First-principles data

Within PBE+D3(BJ), Mo₃SeS₅ (Cm) is found to have a volume of the unit cell (18 atoms) of 316.3 Å³.
Within r2SCANh, hcp Ho (P63/mmc) is found to have a volume of the conventional unit cell of 64.08 Å³ and a number of atoms in the cell of 2.
Within PBEsol, Zn₃HgTe₄ (Cm) is found to have a cell volume V (16 atoms) of 470.7 Å³.
Within r²SCAN, Mg₄Se₃Te (R3m) is found to have a unit cell volume (hexagonal axes) of 673.0 Å³ and a number of formula units Z of 3.
Within LDA, SnSiO4 (F-43m) is found to have a unit-cell volume (24 atoms) of 537.4 Å³.
Within PBEsol, InNiAuMn (P4̄3m) is found to have a volume of the conventional unit cell of 247.0 Å³ and a number of atoms in the cell of 16.
Sr₂ZnPBi (P2₁/m) was studied in HSE06, where its volume of the unit cell equals 313.2 Å³, its number of atoms in the cell equals 10 and its volume per atom equals 31.32 Å³.
Within PBEsol, Ag₂CuLiCl₄ (Amm2) is found to have a unit-cell volume (Z = 2) of 353.7 Å³.
Within r²SCAN, Ni₄MnPtFe₂ (P4/mmm) is found to have a volume of the unit cell of 96.17 Å³, a number of atoms in the cell of 8 and a volume per atom of 12.02 Å³.
Within r2SCAN+rVV10, TlNi2S3 (R-3m) is found to have a unit cell volume (hexagonal axes, Z = 6) of 679.0 Å³.
Within r²SCAN, HgAg (P3̄m1) is found to have a cell volume V of 124.7 Å³, a number of formula units Z of 3 and a volume per atom of 20.79 Å³.
Within r²SCAN, GaFeMn₂C (C2/m) is found to have a cell volume V of 121.8 Å³ and a number of formula units Z of 2.
GaBeLiAs₂ (P4̄m2) was studied in r²SCAN, where its unit cell volume equals 88.40 Å³ and its number of formula units Z equals 1.
Within PBEsol, AuNb₂ (P4/nmm) is found to have a unit cell volume (6 atoms) of 104.2 Å³ and a volume per atom of 17.37 Å³.
Within r²SCAN, laitakarite (Bi₄Se₃) is found to have a volume of the unit cell (hexagonal axes) of 665.9 Å³, a number of atoms in the cell of 21 and a volume per atom of 31.71 Å³.
Cu2CaSiSSe3 (Cm) was studied in PBEsol, where its unit cell volume equals 345.2 Å³, its number of atoms in the cell equals 16 and its volume per atom equals 21.57 Å³.